{"compound": "cubic PdGaSi", "space_group": "F-43m, No. 216", "method": "r2SCAN", "imaginary dielectric function ε2 (interband only) at 0.5 eV": 24, "imaginary dielectric function ε2 (interband only) at 0.75 eV": 17, "imaginary dielectric function ε2 (interband only) at 1 eV": 14, "imaginary dielectric function ε2 (interband only) at 1.25 eV": 12, "imaginary dielectric function ε2 (interband only) at 1.5 eV": 11, "imaginary dielectric function ε2 (interband only) at 2 eV": 12}
{"compound": "hexagonal Y3CuIn3Ge2", "space_group": "P-62m, No. 189", "method": "r2SCAN", "imaginary dielectric function ε2 (interband only) at 0.5 eV": 23, "imaginary dielectric function ε2 (interband only) at 0.75 eV": 19, "imaginary dielectric function ε2 (interband only) at 1 eV": 39, "imaginary dielectric function ε2 (interband only) at 1.25 eV": 40, "imaginary dielectric function ε2 (interband only) at 1.5 eV": 29, "imaginary dielectric function ε2 (interband only) at 2 eV": 20}